Task: estimate the DFT-PBEsol result for Sn$_{3}$AgAu$_{4}$Sr$_{2}$ (P$\bar{4}$m2).
Answer: cell volume (Z = 1) 239.8 Å³